{"compound": "LaCu2ZnAl", "space_group": "I-4m2", "method": "DFT (r2SCAN)", "wavelength (dip in reflectance) [nm]": 650, "reflectance (dip in reflectance) [%]": 57}
{"compound": "Tl8Pb", "space_group": "I4/mmm", "method": "DFT (r2SCAN)", "wavelength (dip in reflectance) [nm]": 560, "reflectance (dip in reflectance) [%]": 72}
{"compound": "HfZn2Ga5", "space_group": "C2/m", "method": "DFT (r2SCAN)", "wavelength (dip in reflectance) [nm]": 570, "reflectance (dip in reflectance) [%]": 66}
{"compound": "CaLa3Rh2Si6", "space_group": "P6/mmm", "method": "DFT (r2SCAN)", "wavelength (dip in reflectance) [nm]": 420, "reflectance (dip in reflectance) [%]": 42}
{"compound": "BaIn3", "space_group": "P63/mmc", "method": "DFT (r2SCAN)", "wavelength (dip in reflectance) [nm]": 570, "reflectance (dip in reflectance) [%]": 54}
{"compound": "Ca3AuO", "space_group": "Pm-3m", "method": "DFT (r2SCAN)", "wavelength (dip in reflectance) [nm]": 520, "reflectance (dip in reflectance) [%]": 8}
{"compound": "AgMnS2", "space_group": "P63/mmc", "method": "DFT (r2SCAN)", "wavelength (dip in reflectance) [nm]": 410, "reflectance (dip in reflectance) [%]": 26}
{"compound": "Ca2Cu3ZnAl4", "space_group": "P-4m2", "method": "DFT (r2SCAN)", "wavelength (dip in reflectance) [nm]": 530, "reflectance (dip in reflectance) [%]": 59}
{"compound": "CaRuRhP2", "space_group": "I-4m2", "method": "DFT (r2SCAN)", "wavelength (dip in reflectance) [nm]": 610, "reflectance (dip in reflectance) [%]": 48}
{"compound": "Pd2ZrGe", "space_group": "Cmcm", "method": "DFT (r2SCAN)", "wavelength (dip in reflectance) [nm]": 410, "reflectance (dip in reflectance) [%]": 46}
{"compound": "Sc2RhZn16", "space_group": "R3m", "method": "DFT (r2SCAN)", "wavelength (dip in reflectance) [nm]": 500, "reflectance (dip in reflectance) [%]": 53}
{"compound": "PtVS2", "space_group": "P63/mmc", "method": "DFT (r2SCAN)", "wavelength (dip in reflectance) [nm]": 390, "reflectance (dip in reflectance) [%]": 41}